Calculated properties

[r²SCAN] Sc2Ru5P3 (Cmc21): E above hull = 76 meV per atom, cohesive energy = 5.84 eV per atom, DOS at the Fermi level = 0.42 per eV per atom, unrenormalised electronic heat capacity coefficient = 9.9 mJ/(mol K²), calculated density = 8.08 g/cm³
[r²SCAN+rVV10, harmonic] GaAl2Sb3 (Cc): maximum phonon frequency (r2SCAN) = 333 1/cm, vibrational entropy S_vib at 298 K (r2SCAN) = 204.6 J/(mol K), wavenumber of the largest imaginary mode at the r²SCAN level (written as negative, 0 if absent) = 0 1/cm, RMS displacement of Sb along one axis at 0 K (r2SCAN) = 0.039 Å, mean vibration frequency of antimony atoms with the r²SCAN meta-GGA = 124 1/cm, r²SCAN average force constant of antimony = 150 N/m